Simulation summary

We ran r2SCAN+rVV10 on C$_{17}$H$_{17}$N$_3$Zn [No. 15] and found that its hull distance is 199 meV/atom, its cohesive energy per atom is 4.91 eV per atom and its density is 1.55 g cm⁻³.
When KRhIO6 [P312] is calculated with r2SCAN, the hull distance is 41 meV/atom, the cohesive energy per atom is 3.57 eV per atom, the density is 4.36 g cm⁻³ and the formation energy E$_f$ calculated with spin–orbit coupling (SOC) is -0.825 eV per atom.
We ran r2SCAN+rVV10 on GdNpCl$_6$ [No. 5] and found that its hull distance is 106 meV/atom, its cohesive energy per atom is 4.64 eV per atom, its density is 3.99 g cm⁻³ and its formation energy E$_f$ calculated with spin–orbit coupling (SOC) is -2.476 eV per atom.
We ran r2SCAN+rVV10 on C$_{12}$H$_{22}$N$_4$ [No. 2] and found that its hull distance is 122 meV/atom, its cohesive energy per atom is 4.41 eV per atom and its density is 1.29 g cm⁻³.